When orthorhombic MnAu14Ga (space group Amm2, no. 38) is calculated with r²SCAN, the distance to the convex hull is 39 meV/atom, the crystal binding energy relative to isolated atoms is 3.43 eV atom⁻¹, the electronic DOS g(E_F) is 0.31 per eV per atom, the Sommerfeld constant without mass enhancement is 11.8 mJ/(mol K²), the mass per unit volume is 17.25 g cm⁻³ and the formation energy with SOC is -0.055 eV atom⁻¹.

We ran PBEsol+DMFT on tetragonal TiFe2Al (space group P4/mmm, no. 123) and found that its linear specific heat coefficient γ is 16.444 mJ/(mol K²).

When orthorhombic MgAu3Ga (space group Pmmn, no. 59) is calculated with r²SCAN, the distance to the convex hull is 66 meV/atom, the crystal binding energy relative to isolated atoms is 3.28 eV atom⁻¹, the electronic DOS g(E_F) is 0.32 per eV per atom, the Sommerfeld constant without mass enhancement is 3.80 mJ/(mol K²), the mass per unit volume is 12.47 g cm⁻³ and the formation energy with SOC is -0.327 eV atom⁻¹.

When Zr3TiCo4Ge4 (space group Pm) (+1.6% uniaxial strain along [100]) is calculated with PBEsol+DMFT, the linear specific heat coefficient γ is 26.50 mJ/(mol K²).

When D022 TaPd3 (space group I4/mmm) is calculated with PBEsol+DMFT, the linear specific heat coefficient γ is 3.228 mJ/(mol K²).

When La3Ir7Zn2 (space group R-3m) is calculated with r²SCAN, the distance to the convex hull is 0.0 meV/atom, the crystal binding energy relative to isolated atoms is 6.07 eV atom⁻¹, the electronic DOS g(E_F) is 0.39 per eV per atom, the Sommerfeld constant without mass enhancement is 11.0 mJ/(mol K²), the mass per unit volume is 14.39 g cm⁻³ and the formation energy with SOC is -0.678 eV atom⁻¹.

When cubic Cu2Co3MnO8 (space group P4_332, no. 212) is calculated with r2SCAN+U, the electronic DOS g(E_F) is 0.25 per eV per atom, the Sommerfeld constant without mass enhancement is 8.3 mJ/(mol K²) and the mass per unit volume is 6.09 g cm⁻³.

When tetragonal ScMgZrZn (space group P4mm, no. 99) is calculated with r²SCAN, the distance to the convex hull is 55 meV/atom, the crystal binding energy relative to isolated atoms is 3.39 eV atom⁻¹, the electronic DOS g(E_F) is 0.51 per eV per atom, the Sommerfeld constant without mass enhancement is 4.80 mJ/(mol K²) and the mass per unit volume is 4.57 g cm⁻³.